At the r2SCAN level, CoRhIr₂ (I4/mmm, No. 139) shows a total magnetic moment of 2.66 μB/formula unit.

At the r2SCAN0 level, LiBeF₃ (P2₁/c, No. 14) shows a net moment per formula unit of 0.00 μB.

At the HSE06 level, SrCaS2 (P4/mmm) shows a net magnetic moment of 0.00 μB per formula unit.

At the rVV10 level, NdHI₂ (P6₃/mmc, No. 194) (remark: another spin order may be lower) shows a magnetic moment per formula unit of 3.0 μB.

At the r2SCAN+U level, Mg₄Ni₂U₂O₁₁ (P4/mmm, No. 123) shows a total magnetic moment per formula unit of 0.00 μB.

At the PBEsol level, Sr₃V₂Se₇ (I4/mmm, No. 139) (remark: another spin order may be lower) shows a magnetic moment of 2.23 μB per formula unit.

At the r2SCAN level, SmMgScO₄ (Pnma, No. 62) (remark: 4f moments left out) shows a total magnetic moment of 0.00 μB per formula unit.

At the PBE+U level, Rb₄Fe₃HgF₁₂ (R3̄m, No. 166) (remark: another spin order may be lower) shows a magnetic moment per formula unit of 12.0 μB.

According to r2SCAN+rVV10, SbP₂ (P2/m, No. 10) has a total magnetic moment of 0.00 μB per formula unit.

At the r2SCAN+rVV10 level, Ba2TaN3 (C2/c) shows a magnetic moment of 0.00 μB per formula unit.

According to r2SCAN+rVV10, cubic BaCl2 (Fm-3m) has a net magnetic moment of 0.00 μB per formula unit.

At the r2SCAN level, BaCeF₆ (R3̄, No. 148) shows a total spin moment of 0.00 μB/formula unit.